DFT results

The (100) face of Al2GaAs3 [Pmn21, #31] (4.0 Å thin film) was studied in HISS, where its surface ionization potential (IP) equals 6.26 eV.
The (01-12) face of eskolaite (Cr2O3) (top layer O, then Cr, from the bulk band edges) was studied in HSE06, where its surface ionization potential (IP) equals 6.73 eV.
The (311) face of half-Heusler SnCoTa [F-43m, #216] (top layer half a plane of Sn, then Ta, from the bulk band edges) was studied in r2SCAN, where its surface ionization potential (IP) equals 4.99 eV.
The (100) surface of Cs2IrClBr5 [I4mm] (7.4 Å film) was studied in r2SCAN+D3(BJ)-ATM, where its surface ionization potential (IP) equals 6.11 eV.
Within r2SCAN+rVV10, the (10-12) face of cinnabar-type HgSe [P3221, #154] (top layer Se, then Hg, from the bulk band edges) is found to have a surface ionization potential (IP) of 5.70 eV. As measured, HgSe (F-43m) has a surface ionisation energy of 5.8 eV (photoelectric threshold).
A (010) film of ScSr2SbO6 (ca. 11 Å thick, outermost oxygen exchanged for selenium) was studied in HISS+SOC, where its ionization potential (IP) equals 6.81 eV.
Within r2SCAN, the (11-20) face of Al3InPAs3 [R3m, #160] (8.1 Å thin film) is found to have a surface ionization potential (IP) of 5.63 eV.
The (131) face of NiMg2O3 [C2/m, #12] was studied in r2SCAN+U+rVV10, where its surface ionization potential (IP) equals 4.95 eV.